According to r2SCAN, PtNiCoTi (space group Pmmm, No. 47) has a hull distance of 12 meV atom⁻¹, a cohesive energy E_c of 5.51 eV atom⁻¹, a DOS(E_F) of 0.29 per eV per atom, a γ_bare of 2.76 mJ/(mol K²), a density ρ of 11.78 g/cm^3 and an E_form (SOC) of -0.571 eV atom⁻¹.
At the r2SCAN+rVV10 level, Bi3S4 (space group C2/m, No. 12) shows a hull distance of 141 meV atom⁻¹, a cohesive energy E_c of 3.14 eV atom⁻¹, a DOS(E_F) of 0.29 per eV per atom, a γ_bare of 4.83 mJ/(mol K²), a density ρ of 6.47 g/cm^3 and an E_form (SOC) of -0.203 eV atom⁻¹.
At the r2SCAN level, Zn9Pd2Y (space group I41/amd, No. 141) shows a hull distance of 18 meV atom⁻¹, a cohesive energy E_c of 2.52 eV atom⁻¹, a DOS(E_F) of 0.44 per eV per atom, a γ_bare of 12.4 mJ/(mol K²) and a density ρ of 7.96 g/cm^3.
According to PBEsol+DMFT, B19 VPt (space group Pmma) has an electronic specific heat coefficient of 6.192 mJ/(mol K²).
At the r2SCAN level, Pt4RuTa5 (space group P4/mmm, No. 123) shows a hull distance of 51 meV atom⁻¹, a cohesive energy E_c of 7.47 eV atom⁻¹, a DOS(E_F) of 0.66 per eV per atom, a γ_bare of 15.7 mJ/(mol K²), a density ρ of 18.46 g/cm^3 and an E_form (SOC) of -0.585 eV atom⁻¹.
According to r2SCAN, BePd2 (space group I4/mmm, No. 139) has a hull distance of 0.0 meV atom⁻¹, a cohesive energy E_c of 4.50 eV atom⁻¹, a DOS(E_F) of 0.30 per eV per atom, a γ_bare of 2.13 mJ/(mol K²) and a density ρ of 9.92 g/cm^3.
At the r2SCAN+rVV10 level, CuY4Te2Se (space group P2/m, No. 10) shows a hull distance of 31 meV atom⁻¹, a cohesive energy E_c of 5.01 eV atom⁻¹, a DOS(E_F) of 0.64 per eV per atom, a γ_bare of 12.16 mJ/(mol K²), a density ρ of 5.94 g/cm^3 and an E_form (SOC) of -1.353 eV atom⁻¹.
According to a learned potential, harmonic, on a structure that the potential relaxed and DFT didn't, Ti3Ru3AsP2 (space group P-62m) has a MLIP ratio of the top to the bottom of the first phonon gap (1 if gapless) of 1.16, a vibrational zero-point energy calculated with a machine learning force field of 42.0 meV atom⁻¹ and a MLIP vibrational entropy S_vib at 298 K of 239.4 J/(mol K).
According to r2SCAN, Hf2Sc (space group C2/c, No. 15) has a hull distance of 9 meV atom⁻¹, a cohesive energy E_c of 5.58 eV atom⁻¹, a DOS(E_F) of 0.79 per eV per atom, a γ_bare of 5.58 mJ/(mol K²), a density ρ of 9.75 g/cm^3 and an E_form (SOC) of 0.003 eV atom⁻¹.
At the r2SCAN level, MoCrGaC (space group P-6m2) shows a hull distance of 10 meV atom⁻¹, a cohesive energy E_c of 5.02 eV atom⁻¹, a DOS(E_F) of 0.37 per eV per atom, a γ_bare of 3.48 mJ/(mol K²) and a density ρ of 7.62 g/cm^3.
At the r2SCAN level, AlGa8 (space group P-1, No. 2) shows a hull distance of 96 meV atom⁻¹, a cohesive energy E_c of 2.83 eV atom⁻¹, a DOS(E_F) of 0.34 per eV per atom, a γ_bare of 7.11 mJ/(mol K²) and a density ρ of 5.96 g/cm^3.
According to PBEsol+DMFT, Al4SnFe5 (space group P4/mmm, No. 123) (in the Fe5GaAl4 lattice) has an electronic specific heat coefficient of 46.88 mJ/(mol K²).
According to r2SCAN, Au2Mg2LaGe2 (space group R-3m, No. 166) has a hull distance of 47 meV atom⁻¹, a cohesive energy E_c of 3.77 eV atom⁻¹, a DOS(E_F) of 0.22 per eV per atom, a γ_bare of 3.64 mJ/(mol K²), a density ρ of 8.50 g/cm^3 and an E_form (SOC) of -0.650 eV atom⁻¹.
At the PBEsol+DMFT level, Al3PtNi2 (space group P3m1, No. 156) ((10-10) biaxial strain, ε_∥ = +1%, ε_⊥ = 0) shows an electronic specific heat coefficient of 8.238 mJ/(mol K²).
At the r2SCAN level, TiMg3SrN4 (space group Cm, No. 8) shows a constant-volume heat capacity at 50 K of 18.9 J/(mol K), a constant-volume heat capacity at 100 K of 59.4 J/(mol K), a constant-volume heat capacity at 200 K of 128.7 J/(mol K), a constant-volume heat capacity at 298 K of 167.4 J/(mol K), a constant-volume heat capacity at 600 K of 207.0 J/(mol K) and a constant-volume heat capacity at 1000 K of 217.8 J/(mol K).
According to r2SCAN+rVV10, niobium oxytribromide (NbOBr3) (space group P-421m, No. 113) has a vibrational entropy at 50 K of 32.5 J/(mol K), a vibrational entropy at 100 K of 76.0 J/(mol K), a vibrational entropy at 200 K of 139.5 J/(mol K), a vibrational entropy at 298 K of 183.0 J/(mol K), a vibrational entropy at 600 K of 265.0 J/(mol K) and a vibrational entropy at 1000 K of 327.5 J/(mol K).
At the r2SCAN level, IrLa2 (space group P42/mnm, No. 136) shows a hull distance of 6 meV atom⁻¹, a cohesive energy E_c of 5.67 eV atom⁻¹, a DOS(E_F) of 0.76 per eV per atom, a γ_bare of 5.40 mJ/(mol K²), a density ρ of 7.70 g/cm^3 and an E_form (SOC) of -0.652 eV atom⁻¹.
At the PBEsol+DMFT level, Al3NiPtRh (space group P3m1, No. 156) shows an electronic specific heat coefficient of 7.560 mJ/(mol K²).
According to r2SCAN, In4Sr2Ba3 (space group P-3m1, No. 164) has a hull distance of 59 meV atom⁻¹, a cohesive energy E_c of 2.61 eV atom⁻¹, a DOS(E_F) of 0.72 per eV per atom, a γ_bare of 15.30 mJ/(mol K²) and a density ρ of 5.06 g/cm^3.
At the r2SCAN+rVV10 level, SrLaAgSe3 (space group Pnma) shows a vibrational entropy at 50 K of 39.0 J/(mol K), a vibrational entropy at 100 K of 105.6 J/(mol K), a vibrational entropy at 200 K of 196.2 J/(mol K), a vibrational entropy at 298 K of 253.8 J/(mol K), a vibrational entropy at 600 K of 356.4 J/(mol K) and a vibrational entropy at 1000 K of 432.6 J/(mol K).
At the PBEsol+DMFT level, TaNbVN3 (space group Cm) shows an electronic specific heat coefficient of 0.978 mJ/(mol K²).
According to r2SCAN+U, MnSrSbO6 (space group P312, No. 149) has a constant-volume heat capacity at 50 K of 33.3 J/(mol K), a constant-volume heat capacity at 100 K of 74.7 J/(mol K), a constant-volume heat capacity at 200 K of 137.7 J/(mol K), a constant-volume heat capacity at 298 K of 172.8 J/(mol K), a constant-volume heat capacity at 600 K of 208.8 J/(mol K) and a constant-volume heat capacity at 1000 K of 218.7 J/(mol K).
At the r2SCAN level, CoFeMn6 (space group P4/mmm, No. 123) shows a hull distance of 59 meV atom⁻¹, a cohesive energy E_c of 3.62 eV atom⁻¹, a DOS(E_F) of 0.35 per eV per atom, a γ_bare of 6.72 mJ/(mol K²) and a density ρ of 7.24 g/cm^3.
At the PBEsol+DMFT level, Ni4AgSe8 (space group F-43m) (+2.4% uniaxial strain along [111]) shows an electronic specific heat coefficient of 24.66 mJ/(mol K²).
According to r2SCAN, harmonic, at constant volume, stannite InZn2CuS4 (space group I-42m, No. 121) has a molar heat capacity at constant volume at 298 K (harmonic, r²SCAN) of 181.6 J/(mol K).
According to r2SCAN, Rh2NiS4 (space group Imma, No. 74) has a hull distance of 79 meV atom⁻¹, a cohesive energy E_c of 4.42 eV atom⁻¹, a DOS(E_F) of 0.47 per eV per atom, a γ_bare of 7.84 mJ/(mol K²) and a density ρ of 5.76 g/cm^3.
According to r2SCAN, ErIr2Si2 (space group I4/mmm) (remark: 4f levels left out) has a hull distance of 0.0 meV atom⁻¹, a DOS(E_F) of 0.35 per eV per atom, a γ_bare of 4.10 mJ/(mol K²), a density ρ of 12.49 g/cm^3 and an E_form (SOC) of -1.157 eV atom⁻¹.
According to r2SCAN, BiAgF4 (space group P4/mmm, No. 123) has a constant-volume heat capacity at 50 K of 45.0 J/(mol K), a constant-volume heat capacity at 100 K of 89.4 J/(mol K), a constant-volume heat capacity at 200 K of 127.2 J/(mol K), a constant-volume heat capacity at 298 K of 138.6 J/(mol K), a constant-volume heat capacity at 600 K of 146.4 J/(mol K) and a constant-volume heat capacity at 1000 K of 148.8 J/(mol K).
At the r2SCAN level, AlCr5 (space group Cmmm, No. 65) shows a hull distance of 19 meV atom⁻¹, a cohesive energy E_c of 3.58 eV atom⁻¹, a DOS(E_F) of 0.015 per eV per atom, a γ_bare of 0.24 mJ/(mol K²) and a density ρ of 5.97 g/cm^3.
At the r2SCAN level, IrSc6O12 (space group R-3, No. 148) shows a constant-volume heat capacity at 50 K of 34 J/(mol K), a constant-volume heat capacity at 100 K of 122 J/(mol K), a constant-volume heat capacity at 200 K of 276 J/(mol K), a constant-volume heat capacity at 298 K of 357 J/(mol K), a constant-volume heat capacity at 600 K of 439 J/(mol K) and a constant-volume heat capacity at 1000 K of 460 J/(mol K).
At the r2SCAN level, Ga2Ni6Pr3 (space group Im-3m, No. 229) shows a hull distance of 26 meV atom⁻¹, a DOS(E_F) of 0.65 per eV per atom, a γ_bare of 16.9 mJ/(mol K²), a density ρ of 8.20 g/cm^3 and a total moment (4f moments not included) of 0.49 μB per formula unit.
At the PBEsol+DMFT level, Co7Rh (space group P-6m2, No. 187) (biaxial ε_∥ = -1.2%, (11-20) plane) shows an electronic specific heat coefficient of 105.92 mJ/(mol K²).